Calculations on amorphous P13S63Se24 with r2SCAN+rVV10 (remark: a learned potential made the glass) yield a ρ of 2.574 g/cm3, a tensile modulus of 10.404 GPa, a mean coordination of 2.126, a mean nearest-neighbour bond distance of 2.154 angstrom and a formation energy of 0.020 eV per atom. With r²SCAN, we obtain for TiMn₂Ga [No. 225] ((001)-plane biaxial strain: +1.2%) (remark: doubtful) a mass density of 6.552 g/cm3, a mean nearest-neighbour (NN) spacing of 2.656 angstrom, a shortest Ga–neighbor distance in the first coordination shell of 2.656 angstrom, a maximum first-shell Ga–neighbour separation r_max of 2.656 angstrom and a relative change in the (001) interplanar spacing of -1.196 %. Calculations on CaCrF₆ [No. 148] with r2SCAN+U yield a mass density of 2.99 g/cm3 and an E_hull (compound itself excluded from the hull) of -20 meV/atom. Calculations on Cr₅S₈ [No. 12] with r2SCAN+rVV10 yield a mass density of 3.87 g/cm3, an E_hull (compound itself excluded from the hull) of 27 meV/atom, an atomization energy per atom of 4.32 eV per atom and a total density of states (TDOS) at E_F of 0.19 per eV per atom. With r²SCAN, we obtain for SrZnS₂ [No. 29] a mass density of 3.76 g/cm3, an E_hull (compound itself excluded from the hull) of 44 meV/atom and an atomization energy per atom of 3.97 eV per atom. With r2SCAN+rVV10, we obtain for ZrW₂O₇ [No. 15] a mass density of 7.90 g/cm3, an E_hull (compound itself excluded from the hull) of 85 meV/atom, an atomization energy per atom of 6.92 eV per atom and a total density of states (TDOS) at E_F of 0.27 per eV per atom. Calculations on TiV₂ [No. 194] with r²SCAN yield a mass density of 5.56 g/cm3. Calculations on NiNbF₈ [No. 4] with r2SCAN+U+rVV10 yield a mass density of 3.98 g/cm3 and an E_hull (compound itself excluded from the hull) of 18 meV/atom. With r2SCAN+U, we obtain for CaNiGe₂O₆ [No. 15] a mass density of 4.79 g/cm3 and an E_hull (compound itself excluded from the hull) of 6 meV/atom. Calculations on Hf₄SiN₂ [No. 63] with r²SCAN yield a mass density of 12.45 g/cm3, an E_hull (compound itself excluded from the hull) of 85 meV/atom, an atomization energy per atom of 7.02 eV per atom and a total density of states (TDOS) at E_F of 0.38 per eV per atom. With rev-vdW-DF2, we obtain for Ta₅S₂ [No. 139] a mass density of 13.60 g/cm3, an E_hull (compound itself excluded from the hull) of 27 meV/atom and a total density of states (TDOS) at E_F of 0.43 per eV per atom. With r²SCAN, we obtain for LaNbSi₃ [No. 194] a mass density of 5.367 g/cm3, a mean nearest-neighbour (NN) spacing of 2.601 angstrom, an a-axis length of 6.222 angstrom, a c-axis length of 5.833 angstrom and a mean distance between the niobium site and the 8 closest atoms of 2.710 angstrom. Calculations on Mg2Ag5In2 [Amm2] with r²SCAN yield a mass density of 8.05 g/cm3. Calculations on CuZnSn₂O₆ [No. 146] with PBEsol yield a mass density of 6.777 g/cm3, a mean nearest-neighbour (NN) spacing of 2.037 angstrom, an a-axis length of 5.300 angstrom, a c-axis length of 13.97 angstrom and a mean distance between the copper site and the 6 closest atoms of 2.115 angstrom. With HSE06, we obtain for Sr₉Sn₃N₂ [No. 164] a mass density of 4.43 g/cm3 and an E_hull (compound itself excluded from the hull) of -14 meV/atom. Calculations on Zn₂N [No. 166] with r²SCAN yield a mass density of 6.36 g/cm3, an E_hull (compound itself excluded from the hull) of 147 meV/atom, an atomization energy per atom of 2.46 eV per atom and a total density of states (TDOS) at E_F of 0.12 per eV per atom. Calculations on Sr₂MgSnO₆ [No. 225] with r²SCAN yield a mass density of 5.22 g/cm3, an E_hull (compound itself excluded from the hull) of 197 meV/atom, an atomization energy per atom of 4.83 eV per atom and a total density of states (TDOS) at E_F of 0.44 per eV per atom. Experimentally, MnCl2·2H2O (C2/m) has a density of 2.259 g/cm³ (298 K, X-ray diffraction). With r2SCAN+U+rVV10, we obtain for MnCl₂·2H₂O [No. 12] a mass density of 2.36 g/cm3. Calculations on Sr₃MgGeP₄ [No. 5] with r²SCAN yield a mass density of 3.46 g/cm3, an E_hull (compound itself excluded from the hull) of 56 meV/atom and an atomization energy per atom of 3.75 eV per atom. Calculations on ZrV₂NbN₄ [No. 123] with r²SCAN (remark: not the ground state) yield a mass density of 6.768 g/cm3, a mean nearest-neighbour (NN) spacing of 2.155 angstrom, an a-axis length of 3.099 angstrom, a c-axis length of 8.741 angstrom and a mean distance between the vanadium site and the 6 closest atoms of 2.189 angstrom. Calculations on amorphous 22.7In₂O₃-41.7SnO₂-35.6ZnO (mol%) with r2SCAN+rVV10 (remark: a learned potential made the glass) yield a ρ of 6.51 g/cm3. Calculations on Ni2TeS [Pc] (no spin) with r2SCAN+rVV10 yield a mass density of 7.32 g/cm3, an atomization energy per atom of 4.09 eV per atom and a total density of states (TDOS) at E_F of 0.662 per eV per atom. Calculations on amorphous 87SiO₂-13K₂O (mol%) with r2SCAN+rVV10 (remark: a learned potential made the glass) yield a ρ of 2.244 g/cm3, a tensile modulus of 45.147 GPa, an average cation coordination number of 4.531, a mean nearest-neighbour bond distance of 2.018 angstrom and a formation energy of -2.874 eV per atom. Calculations on GaHf2SbO8 [Immm] with r²SCAN yield a mass density of 8.00 g/cm3, an E_hull (compound itself excluded from the hull) of 41 meV/atom and an atomization energy per atom of 6.16 eV per atom. Calculations on Ce6UO12 [R-3] with r²SCAN yield a mass density of 7.04 g/cm3, an E_hull (compound itself excluded from the hull) of -45 meV/atom, an atomization energy per atom of 7.11 eV per atom and a total density of states (TDOS) at E_F of 0.92 per eV per atom. Calculations on Mn₃TiN₃ [No. 123] with r²SCAN yield a mass density of 5.92 g/cm3, an E_hull (compound itself excluded from the hull) of 7 meV/atom, an atomization energy per atom of 5.07 eV per atom and a total density of states (TDOS) at E_F of 0.30 per eV per atom. Calculations on CeTe (cerium monotelluride) [No. 225] with r2SCAN+rVV10 yield a mass density of 6.76 g/cm3. With r²SCAN, we obtain for InGaO2 [R-3m] a mass density of 7.10 g/cm3, an E_hull (compound itself excluded from the hull) of 46 meV/atom, an atomization energy per atom of 4.34 eV per atom and a total density of states (TDOS) at E_F of 0.02 per eV per atom. With PBEsol, we obtain for Nb11B2N5 [Pmn21] a mass density of 8.20 g/cm3, an E_hull (compound itself excluded from the hull) of 57 meV/atom and a total density of states (TDOS) at E_F of 0.46 per eV per atom. With r2SCAN+rVV10, we obtain for AgAu₆Zn₂Al [No. 99] a mass density of 14.87 g/cm3, an E_hull (compound itself excluded from the hull) of 15 meV/atom, an atomization energy per atom of 3.51 eV per atom and a total density of states (TDOS) at E_F of 0.25 per eV per atom. Calculations on C6H18Cl4MnN2 [P21/c] with r2SCAN+rVV10 yield a mass density of 1.54 g/cm3. Calculations on MgMo₂O₇ (magnesium dimolybdate) [No. 14] with r²SCAN yield a mass density of 3.44 g/cm3, an E_hull (compound itself excluded from the hull) of 6 meV/atom and an atomization energy per atom of 5.60 eV per atom.